At the r²SCAN level, Hf6ON2 [P-31m] shows a dip position in the reflection spectrum of 700 nm and a reflectance at the dip minimum of 36 %.

At the r²SCAN level, PS3Se4Y8 [R-3m, no. 166] shows a dip position in the reflection spectrum of 430 nm and a reflectance at the dip minimum of 12 %.

According to r²SCAN, CaPd9Y2 [P4/mmm, no. 123] has a dip position in the reflection spectrum of 650 nm and a reflectance at the dip minimum of 41 %.

At the r²SCAN level, MoP2Pd [P63/mmc, no. 194] shows a dip position in the reflection spectrum of 430 nm and a reflectance at the dip minimum of 45 %.